Computed values

With r2SCAN meta-GGA, we obtain for AcMnGe (#129) a magnetic moment of 0.00 μB/formula unit.

With r2SCAN meta-GGA, we obtain for Sc2Mg3Fe2 (#65) a magnetic moment of 0.00 μB/formula unit.

Calculations on Sr2CuP2O8 (C2/m) with HISS (remark: not the ground state) yield a magnetic moment of 1.00 μB/formula unit.

With r2SCAN+rVV10, we obtain for AgCu2TaTe4 (P-42m) a magnetic moment of 0.00 μB/formula unit.